| compound | space group | method | upper bound on the polarization switching barrier [meV per atom] | upper limit on the depth of the polar energy well [meV per atom] | energy difference ΔE (non-polar reference minus polar structure) [meV per atom] |
|---|---|---|---|---|---|
| Ag3(NO3)2(N3) | Cmc21 | DFT-r2SCAN | 794 | 31.0 | 31.0 |